First-principles data

| Crystal | Symmetry | Functional | Result |
|---|---|---|---|
| NaCaAlCl6 | P312 | r2SCAN+rVV10 | theoretical smallest direct band-gap energy Eg,dir 5.16 eV |
| AlSe | R3m | HSE | theoretical energy gap 1.86 eV |
| Zn11Yb | I41/amd | r²SCAN | ε2 at 0.5 eV excluding the intraband (Drude) term 93; ε2 at 0.75 eV excluding the intraband (Drude) term 61; ε2 at 1 eV excluding the intraband (Drude) term 47; ε2 at 1.25 eV excluding the intraband (Drude) term 54; ε2 at 1.5 eV excluding the intraband (Drude) term 53; ε2 at 2 eV excluding the intraband (Drude) term 45 |
| ordered CaMg2Te2.5S0.5 | C2/m | r²SCAN | theoretical energy gap 1.63 eV |